{"compound": "In2Se3-tet on CdI2", "method": "r2SCAN+rVV10 with HSE06 band edges", "remark": "this method failed a lab check: barrier for holes", "hole barrier from the bottom layer into the top layer [eV]": -1.17}
{"compound": "bilayer with WTeS on top of Mo₀.₅W₀.₅Te₂", "method": "r2SCAN+rVV10 with HSE06 band edges", "remark": "this method failed a lab check: barrier for holes", "hole barrier from the bottom layer into the top layer [eV]": 1.028}
{"compound": "bilayer with InOCl on top of HfS₂", "method": "r2SCAN+rVV10 with HSE06 band edges", "remark": "this method failed a lab check: barrier for holes", "hole barrier from the bottom layer into the top layer [eV]": 1.82}
{"compound": "bilayer with MgI₂ on top of GeI₂", "method": "r2SCAN+rVV10 with HSE06 band edges", "remark": "this method failed a lab check: barrier for holes", "hole barrier from the bottom layer into the top layer [eV]": 0.503}